Computed values

Task: estimate the DFT (r2SCAN) result for Sr2Zn4Ga3Sn (P-4m2, No. 115) ((110) plane strained biaxially by +2.4%).
Answer: strain normal to the (110) plane -1.895 %